{"compound": "Tl2CN2", "space_group": "P-1", "method": "r2SCAN+rVV10", "C24 [GPa]": 0.6, "C25 [GPa]": 1.3, "C26 [GPa]": 0.2, "C34 [GPa]": -1.7, "C35 [GPa]": -2.0, "C36 [GPa]": -2.5}
{"compound": "NiRhBi2", "space_group": "P-3m1", "method": "r²SCAN", "C11 [GPa]": 155, "C12 [GPa]": 87.3, "C13 [GPa]": 87.2, "C33 [GPa]": 178, "C44 [GPa]": 54.7, "C14 [GPa]": 8.0}